DFT results

We ran PBE on Yb3S2F4 (No. 139) and found that its cell volume is 285.5 Å³, its number of atoms in the cell is 18 and its volume per atom is 15.86 Å³.

When NaVNbO4 (No. 5) is calculated with PBE+U, the cell volume is 728.6 Å³ and the number of formula units Z is 8.

We ran AM05 on LaAuSi (P63mc) and found that its cell volume (6 atoms) is 135.1 Å³.

We ran MACE-MPA-0 (machine-learned potential) on CdAl4P4Te (No. 160) and found that its cell volume (hexagonal axes) is 690.7 Å³, its number of atoms in the cell is 30 and its volume per atom is 23.02 Å³.

We ran r2SCAN on Au2SnBi (No. 164) and found that its cell volume is 196.0 Å³ and its number of formula units Z is 2.

We ran MACE-MPA-0 (machine-learned potential) on IrNiCu (P3m1) and found that its cell volume is 38.03 Å³, its number of atoms in the cell is 3 and its volume per atom is 12.68 Å³.

We ran r2SCAN on Y2CrB6 (No. 55) and found that its cell volume (36 atoms) is 383.0 Å³.

When NiAs-type PtSn is calculated with PBE, the cell volume is 83.56 Å³ and the number of atoms in the cell is 4.

We ran r2SCAN on TaMoCo (No. 156) and found that its cell volume is 45.71 Å³ and its number of formula units Z is 1.

When ErFe3B4O12 (R32) is calculated with PBE+U, the cell volume (hexagonal axes, 60 atoms) is 610.8 Å³ and the volume per atom is 10.18 Å³.

We ran LDA on Bi2Sb2S3Se3 (Cm) and found that its cell volume is 495.6 Å³ and its number of formula units Z is 2.

We ran vdW-DF-cx on ZB GaAs and found that its cell volume (Z = 4) is 188.9 Å³.

When Y3PSe2 (No. 12) is calculated with HSE06, the cell volume (Z = 2) is 280.1 Å³ and the volume per atom is 23.34 Å³.

When A15 Mo3Al (No. 223) is calculated with PET-OMAD-S (machine-learned potential), the cell volume is 119.0 Å³ and the number of formula units Z is 2.

We ran BLYP on Mg3ZnTe4 (No. 215) and found that its cell volume (8 atoms) is 278.1 Å³.

When In3BAs3Sb (No. 6) is calculated with r2SCAN, the cell volume is 208.2 Å³ and the number of atoms in the cell is 8.

We ran r2SCAN+rVV10 on K2RuBr2Cl4 (No. 69) and found that its cell volume (Z = 4) is 955.8 Å³ and its volume per atom is 26.55 Å³.

We ran HSE06 on HgGa4As4Se (No. 160) and found that its cell volume (hexagonal axes) is 718.9 Å³ and its number of atoms in the cell is 30.

We ran r2SCAN on HfO2 (P42/nmc) and found that its cell volume is 65.60 Å³, its number of formula units Z is 2 and its volume per atom is 10.93 Å³.

When Sr3Mo2O7 (No. 15) is calculated with r2SCAN+U, the cell volume is 663.4 Å³ and the number of atoms in the cell is 48.

We ran r2SCAN+rVV10 on Bi2Sn2Se5 (P-3m1) and found that its cell volume (9 atoms) is 252.8 Å³.

When ZnTiNb2O8 (No. 3) is calculated with r2SCAN, the cell volume (12 atoms) is 132.5 Å³ and the volume per atom is 11.04 Å³.

We ran PBEsol on RuRh2Zn (No. 65) and found that its cell volume (Z = 2) is 107.3 Å³.

When N2S3Cl2 (P21) is calculated with r2SCAN+D4, the cell volume (Z = 2) is 315.7 Å³.